Simulation summary

monoclinic CsKNa₁₀As₄ [No. 12] / r2SCAN / cell volume (32 atoms): 1025 Å³
orthorhombic Ti₂Co₃Cu₃ [No. 69] / PBEsol / cell volume: 369.7 Å³ / number of atoms in the cell: 32
cubic YMnCo₄ [No. 216] / LDA+U / cell volume (Z = 4): 302.8 Å³
Cd3HgSb4As4 [R3m] / r2SCAN / cell volume (hexagonal axes): 922.2 Å³ / number of atoms in the cell: 36
cubic AlSb [No. 216] / SevenNet-0 (machine-learned potential) / cell volume (8 atoms): 241.9 Å³
rhombohedral Zr₃Te₂Se [No. 155] / HISS / cell volume (hexagonal axes): 402.6 Å³ / number of formula units Z: 3 / volume per atom: 22.37 Å³
rhombohedral AlAsTe₂ [No. 160] / PET-OMAD-S (machine-learned potential) / cell volume (hexagonal axes): 303.6 Å³ / number of formula units Z: 3
CdZrF6 [R-3] / r2SCAN / cell volume (hexagonal axes, 24 atoms): 406.1 Å³